| compound | space group | system | functional | remark | result |
|---|---|---|---|---|---|
| MoSi2O6 | C2/c | - | r²SCAN+U | - | volume 12.3 Å³ per atom |
| monoclinic Hf₂Ti₃Sb₂ | C2/m | - | r2SCAN meta-GGA | - | electrons per atom (filled shells, Hf 5d) 3.2; band centre from the Fermi level (filled shells, Hf 5d) -1.82 eV; electrons per atom (filled shells, Ti 3d) 2.9; band centre from the Fermi level (filled shells, Ti 3d) -1.42 eV; electrons per atom (filled shells, Sb 5s) 1.5; band centre from the Fermi level (filled shells, Sb 5s) -10.48 eV |
| pyrochlore Y2Hf2O7 | Fd-3m | - | r2SCAN meta-GGA | - | strongest infrared line 305 cm-1; strongest infrared line's intensity 5900 km/mol; total infrared intensity 11571 km/mol; highest polar longitudinal frequency 689 cm-1 |
| L21 Ru₂MnGe | - | - | AM05 | - | formation energy -0.25 eV per atom |
| CaFe2Al2C | P4/mmm | - | r2SCAN meta-GGA | - | Curie Weiss temperature -389 K |
| Ca2NiMnO6 | P312 | - | r²SCAN+SOC | - | magnetic anisotropy constant -0.35 MJ/m³; magnetic anisotropy energy -0.27 meV per magnetic atom; spin magnetisation 0.28 T |
| orthorhombic Cu₂MnF₈ | Fmm2 | - | r²SCAN+U | - | calculated band gap 1.90 eV |
| LaZn(111) deposited on Mg₂Si(111) | - | - | r²SCAN+rVV10 | - | shortest distance across 2.55 Å; interface dipole 0.473 eV |
| cubic Y₆Pt₁₃Al₄ | Im-3m | (110)-oriented surface, terminated by 2 Y over 4 Pt and, on the other side, terminated by Y₂Pt₃Al₂ over 2 Y | r2SCAN meta-GGA | - | mean surface energy 1.67 J/m²; mean tensile surface stress averaged over directions 1.9 N/m |
| triclinic Sr₇Cu₁₆GaO₂₄ | P1 | - | r²SCAN+U | - | net magnetic moment 0.00 μB per atom |
| orthorhombic CaHgGe | Pnma | - | r2SCAN meta-GGA | - | formation energy -0.51 eV per atom |
| rhombohedral MgZrO₃ | R3c | - | r2SCAN meta-GGA | - | largest longitudinal e 0.55 C/m²; largest longitudinal d 4.1 pC/N; largest shear d 9.3 pC/N; size of hydrostatic d 3.6 pC/N; largest longitudinal g 24.5 mV m/N; largest thickness coupling k2 0.8 % |
| cubic ScAgCd₂ | Fm-3m | on the lattice of ScAgZn2 | HSE03 | - | density of states within about 0.2 eV of the Fermi level 0.318 states/eV per atom; mean Fermi velocity 6.927 10⁵ m/s |
| orthorhombic Cu₂HgSiSe₂S₂ | Fmm2 | CB electrons | r²SCAN+SOC | The undoped crystal's own electrons and holes change the coefficient by 10 μV/K or more up to 10¹⁸ per cm³ at 600 K and up to 10¹⁹ at 900 K, and the second set's often at heavier doping and lower temperature too. Those values hang on the gap, and on giving electrons and holes the same relaxation time. r2SCAN usually makes a gap too narrow. HSE06 gives these bands a gap of 1.30 eV | highest power factor over relaxation time (300 K) 5.1 ×10¹⁰ W/(m K² s); highest power factor over relaxation time (600 K) 16 ×10¹⁰ W/(m K² s); highest power factor over relaxation time (900 K) 30 ×10¹⁰ W/(m K² s) |
| cubic Sc₆Al₂C | Fm-3m | - | r2SCAN meta-GGA | - | field gradient Vzz (Sc) -5.33 ×10²¹ V/m²; field gradient's asymmetry (Sc) 0.00; quadrupole coupling size (Sc) 28.3 MHz; highest NQR line (Sc) 6.07 MHz; field gradient Vzz (Al) 0.00 ×10²¹ V/m²; field gradient Vzz (C) 0.00 ×10²¹ V/m² |
| orthorhombic IrCuAl₂ | Cmme | - | r2SCAN meta-GGA | - | electrons per atom (filled shells, Ir 5d) 8.2; band centre from the Fermi level (filled shells, Ir 5d) -4.02 eV; electrons per atom (filled shells, Cu 3d) 9.7; band centre from the Fermi level (filled shells, Cu 3d) -4.17 eV; electrons per atom (filled shells, Al 3p) 2.3; band centre from the Fermi level (filled shells, Al 3p) -5.23 eV |